Calculated properties

| compound | space group | theory | result |
|---|---|---|---|
| CdSnAsP | I2_12_12_1 | DFT-PBEsol | volume of the unit cell 424.0 Å³; number of atoms in the cell 16 |
| Ca3BN3 | P4/mmm | DFT-HSE06 | unit cell volume (7 atoms) 102.6 Å³ |
| Ca3Fe3O8 | Cm | r²SCAN+U | unit cell volume (Z = 2) 327.0 Å³ |
| ScInS3 | P2_1/m | PET-OMat-S+D3(BJ) (machine-learned potential) | unit cell volume (Z = 2) 235.2 Å³ |
| Sr2Fe2O5 | I4/mmm | r²SCAN+U | volume of the unit cell 349.9 Å³; number of atoms in the cell 18 |
| K3In2Te4 | P1 | r²SCAN+rVV10 | unit-cell volume (Z = 2) 714.4 Å³ |
| L21 Pd2TiIn | - | vdW-DF-cx | unit cell volume (16 atoms) 258.6 Å³; volume per atom 16.16 Å³ |
| GeSi7 | P-43m | GFN1-xTB (tight binding) | cell volume (8 atoms) 178.3 Å³; volume per atom 22.29 Å³ |
| Sc2InTe | P6_3/mmc | DFT-r2SCAN | conventional cell volume (8 atoms) 204.3 Å³ |
| calcite lutetium orthoborate | R-3c | SCAN+rVV10 | volume of the unit cell (hexagonal axes, 30 atoms) 333.7 Å³ |
| W2SSe3 | P-3m1 | PBE+D3(BJ) | unit cell volume (12 atoms) 230.8 Å³ |
| In2SeS | P6_3mc | PBE+D3(BJ) | cell volume V 221.3 Å³; number of formula units Z 2 |